Computed values

Calculations on ZnY2GeO6 (R-3) with BLYP yield a unit-cell volume (hexagonal axes, Z = 3) of 368.3 Å³.

With DFT-r2SCAN, we obtain for Hf2TcFe (#225) a volume of the conventional unit cell (Z = 4) of 259.8 Å³.

With revTPSS, we obtain for Ti4GaGe (#187) a unit cell volume of 92.82 Å³ and a number of formula units Z of 1.

Calculations on ScAlO3 perovskite with MACE-MPA-0 (machine-learned potential) yield a unit-cell volume (20 atoms) of 190.8 Å³.

Calculations on NiCu2 (#63) with PET-OMat-S (machine-learned potential) yield a cell volume (Z = 4) of 136.8 Å³.

Calculations on CoRuPd2Si2 (#115) with DFT-r2SCAN yield a conventional cell volume of 81.60 Å³, a number of formula units Z of 1 and a volume per atom of 13.60 Å³.

Calculations on PbBiO2I (#107) with MACE-MPA-0 (machine-learned potential) yield a unit cell volume (Z = 2) of 235.1 Å³.

Calculations on PrHoNi2P4 (#71) with DFT-PBE yield a unit-cell volume of 551.0 Å³ and a number of atoms in the cell of 32.

With PET-OMat-S (machine-learned potential), we obtain for MoRhPt2Al4 (#99) a volume of the unit cell (8 atoms) of 116.3 Å³.

Calculations on LaGa2H (P3m1) with DFT-PBE yield a cell volume of 72.24 Å³, a number of formula units Z of 1 and a volume per atom of 18.06 Å³.

With DFT-r2SCAN, we obtain for breithauptite (NiSb) (#194) a unit-cell volume (4 atoms) of 68.53 Å³.

Calculations on La2Co2GeSi (P4mm) with DFT-HSE06 (remark: doubtful: it relaxed to a cell whose proportions differ from the given one's by over 8%) yield a cell volume V of 129.5 Å³, a number of formula units Z of 1 and a volume per atom of 21.58 Å³.